Computed values

Task: estimate the hybrid DFT (HSE06) result for Pu2Zn3Pd in No. 166 (remark: not the ground state).
Answer: magnetic moment 10.78 μB/formula unit

Task: estimate the DFT-PBE result for CaMnBi2 in No. 119.
Answer: total spin moment 0.00 μB/formula unit

Q: What does HSEsol give for Co2PdPtNi5 in No. 1 (remark: another spin order may be lower)?
A: The magnetic moment is 9.06 μB/formula unit.

Task: estimate the DFT (r2SCAN) result for Co3AlB in No. 221 (remark: the magnetic order is undecided).
Answer: magnetic moment 0.00 μB per formula unit

Task: estimate the DFT (r2SCAN) result for CoMn2NbO6 in No. 146.
Answer: total spin moment 6.0 μB/formula unit

Task: estimate the r²SCAN+rVV10 result for PtVTe4 in No. 12.
Answer: total spin moment 1.72 μB/formula unit

Task: estimate the hybrid DFT (HSE06) result for Mg2CdZn2Te5 in No. 119.
Answer: net moment 0.00 μB/formula unit

Q: What does DFT (r2SCAN) give for LaAu4In2 in No. 139?
A: The magnetic moment is 0.00 μB per formula unit.